{"formula": "Hf₂Ni₁₂P₇", "sg": "P6̄", "xc": "r2SCAN meta-GGA", "energy above hull [meV/atom]": 0.0, "cohesive energy [eV/atom]": 5.13, "states at Fermi level [per eV per atom]": 0.33, "unenhanced Sommerfeld coefficient [mJ/(mol K²)]": 16.4, "density [g/cm³]": 8.66, "formation energy with spin-orbit coupling [eV/atom]": -0.739}
{"formula": "La₂Rh₄Si₄ON", "sg": "P4/nmm", "case": "superlattice, 2/2 stacking", "xc": "PBEsol+DMFT", "electronic heat capacity coefficient γ [mJ/(mol K²)]": 11.75}
{"formula": "Cu₄TiTe₄", "sg": "I4̄2m", "xc": "r2SCAN meta-GGA", "isochoric heat capacity (50 K) [J/(mol K)]": 89.1, "isochoric heat capacity (100 K) [J/(mol K)]": 162.0, "isochoric heat capacity (200 K) [J/(mol K)]": 204.3, "isochoric heat capacity (298 K) [J/(mol K)]": 215.1, "isochoric heat capacity (600 K) [J/(mol K)]": 222.3, "isochoric heat capacity (1000 K) [J/(mol K)]": 223.2}
{"formula": "Nb3Mo", "sg": "Fm-3m", "xc": "PBEsol+DMFT at 600 K with a fixed double counting, paramagnetic", "paramagnet's gap by DMFT [eV]": 0.0, "mass enhancement by DMFT": 1.08, "electronic heat capacity coefficient γ by DMFT, per formula unit [mJ/(mol K²)]": 11.3, "largest instantaneous local moment along one axis by DMFT [μB]": 1.76, "paramagnet's largest lasting local moment along one axis by DMFT [μB]": 0.15, "measured": "Nb0.75Mo0.25 (alloy, bcc, Im-3m): Sommerfeld coefficient = 4.52 mJ/(mol K²)"}
{"formula": "VWTaRu", "sg": "F4̄3m", "xc": "GGA-PBEsol", "lowest optical phonon at the zone centre (negative if imaginary) [cm⁻¹]": 169.3, "mean linear thermal expansion coefficient at 300 K [10⁻⁶/K]": 6.231, "mean Grüneisen parameter at 300 K": 1.860, "heat capacity at constant pressure at 300 K [J/(mol K)]": 96.84, "entropy at 298.15 K [J/(mol K)]": 127.24}
{"formula": "Cr4Al11", "sg": "P-1", "xc": "r2SCAN meta-GGA", "energy above hull [meV/atom]": 78, "cohesive energy [eV/atom]": 3.69, "states at Fermi level [per eV per atom]": 0.33, "unenhanced Sommerfeld coefficient [mJ/(mol K²)]": 11.7, "density [g/cm³]": 3.77}
{"formula": "FeC6H2O4N2·2H2O", "sg": "P-1", "xc": "r²SCAN+rVV10", "isochoric heat capacity (50 K) [J/(mol K)]": 40, "isochoric heat capacity (100 K) [J/(mol K)]": 97, "isochoric heat capacity (200 K) [J/(mol K)]": 178, "isochoric heat capacity (298 K) [J/(mol K)]": 239, "isochoric heat capacity (600 K) [J/(mol K)]": 361, "isochoric heat capacity (1000 K) [J/(mol K)]": 433}
{"formula": "La₄NiCo₃O₁₂", "sg": "P1̄", "xc": "r²SCAN+U", "isochoric heat capacity (50 K) [J/(mol K)]": 62, "isochoric heat capacity (100 K) [J/(mol K)]": 170, "isochoric heat capacity (200 K) [J/(mol K)]": 328, "isochoric heat capacity (298 K) [J/(mol K)]": 402, "isochoric heat capacity (600 K) [J/(mol K)]": 470, "isochoric heat capacity (1000 K) [J/(mol K)]": 488}
{"formula": "Zr₅MnSb₂", "sg": "I4/mcm", "xc": "r2SCAN meta-GGA", "energy above hull [meV/atom]": 4, "cohesive energy [eV/atom]": 5.19, "states at Fermi level [per eV per atom]": 0.62, "unenhanced Sommerfeld coefficient [mJ/(mol K²)]": 11.76, "density [g/cm³]": 7.27, "formation energy with spin-orbit coupling [eV/atom]": -0.597}
{"formula": "BiAuO2", "sg": "P21/m", "xc": "r²SCAN+rVV10", "isochoric heat capacity (50 K) [J/(mol K)]": 30.4, "isochoric heat capacity (100 K) [J/(mol K)]": 51.2, "isochoric heat capacity (200 K) [J/(mol K)]": 74.0, "isochoric heat capacity (298 K) [J/(mol K)]": 85.2, "isochoric heat capacity (600 K) [J/(mol K)]": 95.6, "isochoric heat capacity (1000 K) [J/(mol K)]": 98.0}
{"formula": "Al₄As₃Bi", "sg": "P4̄3m", "xc": "PET-OMAD-S (machine-learned potential)", "lowest optical phonon at the zone centre (negative if imaginary) [cm⁻¹]": 56.19, "mean linear thermal expansion coefficient at 300 K [10⁻⁶/K]": 2.054, "mean Grüneisen parameter at 300 K": 0.242, "heat capacity at constant pressure at 300 K [J/(mol K)]": 180.32, "entropy at 298.15 K [J/(mol K)]": 251.04}
{"formula": "PbPa₂F₁₁", "sg": "Ibam", "xc": "r2SCAN meta-GGA", "energy above hull [meV/atom]": 25, "cohesive energy [eV/atom]": 5.57, "states at Fermi level [per eV per atom]": 0.56, "unenhanced Sommerfeld coefficient [mJ/(mol K²)]": 18.5, "density [g/cm³]": 5.52, "formation energy with spin-orbit coupling [eV/atom]": -3.749}
{"formula": "Zr₂RuIn", "sg": "P4/mmm", "xc": "PBEsol+DMFT", "electronic heat capacity coefficient γ [mJ/(mol K²)]": 8.556}
{"formula": "Lu₂Ni₂GaGe₃", "sg": "Amm2", "xc": "r²SCAN, harmonic", "ratio of the lowest phonon gap's upper edge to its lower (1 if there is no gap) by r2SCAN": 1.16, "zero-point energy by r2SCAN [meV per atom]": 28.9, "vibrational entropy at 298 K by r2SCAN [J/(mol K)]": 289.6}
{"formula": "BaZnSi", "sg": "P6̄m2", "xc": "r2SCAN meta-GGA", "energy above hull [meV/atom]": 0.0, "cohesive energy [eV/atom]": 3.19, "states at Fermi level [per eV per atom]": 0.26, "unenhanced Sommerfeld coefficient [mJ/(mol K²)]": 1.83, "density [g/cm³]": 4.78}
{"formula": "A15 Nb3Pt", "sg": "Pm-3n", "xc": "r2SCAN meta-GGA", "lowest optical phonon at the zone centre (negative if imaginary) [cm⁻¹]": 56.22, "mean linear thermal expansion coefficient at 300 K [10⁻⁶/K]": 6.413, "mean Grüneisen parameter at 300 K": 1.769, "heat capacity at constant pressure at 300 K [J/(mol K)]": 99.36, "entropy at 298.15 K [J/(mol K)]": 145.12}
{"formula": "La₆NiIr₂", "sg": "P2₁/c", "xc": "r2SCAN meta-GGA", "energy above hull [meV/atom]": 39, "cohesive energy [eV/atom]": 5.21, "states at Fermi level [per eV per atom]": 1.02, "unenhanced Sommerfeld coefficient [mJ/(mol K²)]": 21.69, "density [g/cm³]": 7.77, "formation energy with spin-orbit coupling [eV/atom]": -0.480}
{"formula": "CsCl-type VRu", "xc": "PBEsol+DMFT", "electronic heat capacity coefficient γ [mJ/(mol K²)]": 10.110}
{"formula": "Zn₃MnS₄", "sg": "I4̄2m", "xc": "a learned potential, harmonic, at constant volume, without any electrons' part, on a structure that the potential relaxed and DFT didn't", "harmonic heat capacity at 298 K by a learned potential [J/(mol K)]": 180.0}
{"formula": "Dy2NiSb4", "sg": "P-4m2", "xc": "r²SCAN+rVV10, quasi-harmonic to first order, at constant pressure, with the electrons' part, if any", "heat capacity at constant pressure at 300 K by r2SCAN [J/(mol K)]": 173.6}
{"formula": "YSbSe4", "sg": "C2/m", "xc": "PET-MAD, harmonic, on a structure that the potential relaxed and DFT didn't", "ratio of the lowest phonon gap's upper edge to its lower (1 if there is no gap) by a learned potential": 1.19, "zero-point energy by a learned potential [meV per atom]": 23.2, "vibrational entropy at 298 K by a learned potential [J/(mol K)]": 252.0}
{"formula": "RhPdAs", "case": "film, in (101̄0) orientation,, thickness t ≈ 11 Å (ordered-cell indices), Ni substitution at the outermost Pd sites", "xc": "PBEsol+DMFT", "electronic heat capacity coefficient γ [mJ/(mol K²)]": 2.745}
{"formula": "SrCa2Sb2", "sg": "P-3m1", "xc": "r²SCAN+rVV10", "isochoric heat capacity (50 K) [J/(mol K)]": 55.0, "isochoric heat capacity (100 K) [J/(mol K)]": 95.0, "isochoric heat capacity (200 K) [J/(mol K)]": 115.5, "isochoric heat capacity (298 K) [J/(mol K)]": 120.5, "isochoric heat capacity (600 K) [J/(mol K)]": 123.5, "isochoric heat capacity (1000 K) [J/(mol K)]": 124.5}
{"formula": "non-crystalline zinc silicon indium oxide (Si/(Zn+Si+In) = 0.14, In/(Zn+Si+In) = 0.12)", "xc": "r²SCAN+rVV10", "remark": "a learned potential made the glass", "vibrational entropy at 300 K [k_B per atom]": 2.62, "zero-point energy [meV/atom]": 66.3}
{"formula": "non-crystalline SiLaBON (27.2 at.% Si, 10.4 at.% La, 2.4 at.% B, 33 at.% O and 27 at.% N)", "xc": "r²SCAN+rVV10", "remark": "a learned potential made the glass", "vibrational entropy at 300 K [k_B per atom]": 1.86, "zero-point energy [meV/atom]": 95.6}
{"formula": "Ag₃Sn with Zn substituted for 7 of the 18 Ag atoms and Ga for 3 of the 6 Sn atoms", "xc": "r2SCAN meta-GGA", "remark": "it fails the test of stability", "volume change on forming from the elements [%]": -3.78, "heat of formation [eV/atom]": 0.0376, "energy above competing phases [eV/atom]": 0.059}
{"formula": "TiSnO₄", "sg": "I4̄m2", "xc": "r2SCAN meta-GGA", "vibrational entropy (50 K) [J/(mol K)]": 5.4, "vibrational entropy (100 K) [J/(mol K)]": 23.4, "vibrational entropy (200 K) [J/(mol K)]": 67.2, "vibrational entropy (298 K) [J/(mol K)]": 106.8, "vibrational entropy (600 K) [J/(mol K)]": 195.0, "vibrational entropy (1000 K) [J/(mol K)]": 267.0}
{"formula": "orthorhombic perovskite NaCoF₃", "xc": "r²SCAN+U", "isochoric heat capacity (50 K) [J/(mol K)]": 20.0, "isochoric heat capacity (100 K) [J/(mol K)]": 56.5, "isochoric heat capacity (200 K) [J/(mol K)]": 95.5, "isochoric heat capacity (298 K) [J/(mol K)]": 109.5, "isochoric heat capacity (600 K) [J/(mol K)]": 120.5, "isochoric heat capacity (1000 K) [J/(mol K)]": 123.0}
{"formula": "Pd", "sg": "Fm-3m", "xc": "r2SCAN meta-GGA", "specific heat at 300 K [J/(g K)]": 0.241, "electrons part of heat capacity [J/(mol K)]": 1.1}
{"formula": "non-crystalline Si:H (26 at.% H, density 1.986 g/cm³)", "xc": "r²SCAN+rVV10", "remark": "a learned potential made the glass", "vibrational entropy at 300 K [k_B per atom]": 2.07, "zero-point energy [meV/atom]": 97.1}
{"formula": "Cr₅Te₂Se₆", "sg": "C2/m", "xc": "r2SCAN meta-GGA", "energy above hull [meV/atom]": 40, "cohesive energy [eV/atom]": 3.55, "states at Fermi level [per eV per atom]": 0.32, "unenhanced Sommerfeld coefficient [mJ/(mol K²)]": 9.8, "density [g/cm³]": 5.88, "formation energy with spin-orbit coupling [eV/atom]": -0.691}
{"formula": "Ag2Ga2SeS3", "sg": "C2", "xc": "r2SCAN meta-GGA", "vibrational entropy (50 K) [J/(mol K)]": 51.2, "vibrational entropy (100 K) [J/(mol K)]": 116.0, "vibrational entropy (200 K) [J/(mol K)]": 217.6, "vibrational entropy (298 K) [J/(mol K)]": 288.0, "vibrational entropy (600 K) [J/(mol K)]": 421.6, "vibrational entropy (1000 K) [J/(mol K)]": 522.4}